cubic perovskite cesium magnesium chloride [Pm-3m], at a pressure of 4 GPa by DFT-r2SCAN => lattice constant a 4.927 Å, density 3.659 g/cm³, mean distance to the nearest neighbour 2.668 Å, shortest distance from Mg to its first shell of neighbours 2.464 Å, longest distance from Mg to its first shell of neighbours 2.464 Å, change in volume -8.666 % [lab value: CsMgCl3 (hexagonal, CsNiCl3 type, P63/mmc) at ambient pressure: density = 3.09 g/cm³ (single crystal, X-ray density)]
Sr2SnO4 [P42/ncm], K substituting for Sr, 1 in 8 by DFT-r2SCAN => lattice constant a 5.784 Å, lattice constant c 12.57 Å, mean distance from the doped site to its 7 nearest neighbours 2.790 Å, change in volume per atom 0.950 %
Al3YO6 [C2/c] by DFT-HSE06 => lattice constant a 9.828 Å, lattice constant b 8.515 Å, lattice constant c 5.244 Å, density 4.152 g/cm³, mean distance to the nearest neighbour 1.813 Å, β of the conventional cell 104.3 °
Al3Cu2NiHfSc2 [Amm2], ε_biax = +2.4% in the (001) plane by DFT-r2SCAN => lattice constant a 3.746 Å, lattice constant b 12.03 Å, lattice constant c 6.617 Å, density 5.960 g/cm³, mean distance to the nearest neighbour 2.584 Å, shortest distance from Ni to its first shell of neighbours 2.483 Å